Computed values

## Pb2C (I-4m2, no. 119)
r²SCAN results
cell volume V (12 atoms): 299.8 Å³

## Ba2SO (Pnnm)
GGA-PBEsol results
unit cell volume (Z = 2): 210.3 Å³

## Ga2SrBaH10 (Imm2, no. 44)
r²SCAN results
volume of the conventional unit cell (28 atoms): 362.8 Å³

## Zr15CoO32 (P1, no. 1)
PBE0 results
volume of the unit cell: 534.2 Å³
number of atoms in the cell: 48

## Ti3O (R-3c, no. 167)
r²SCAN results
volume of the unit cell (hexagonal axes, 24 atoms): 326.1 Å³
volume per atom: 13.59 Å³

## Cu2SiO3(O2) (P2/c)
r²SCAN results
cell volume V: 170.4 Å³
number of atoms in the cell: 16
volume per atom: 10.65 Å³

## CuAg2Mo2 (I4mm, no. 107)
MACE-MPA-0 (machine-learned potential) results
cell volume V (Z = 2): 156.6 Å³

## Al6PAs2Sb3 (P3m1, no. 156)
r²SCAN results
cell volume (12 atoms): 307.7 Å³
volume per atom: 25.64 Å³

## L10 FeNi (P4/mmm)
GGA-PBEsol results
unit cell volume (2 atoms): 21.51 Å³

## Mo4ZrN5 (Immm)
DFT-LDA results
unit cell volume: 203.7 Å³
number of formula units Z: 2

## PbBiO2F (P21/m)
HSE results
cell volume: 184.2 Å³
number of formula units Z: 2

## Al3Zn5La2 (P-4m2, no. 115)
GGA-PBEsol results
volume of the unit cell (10 atoms): 193.9 Å³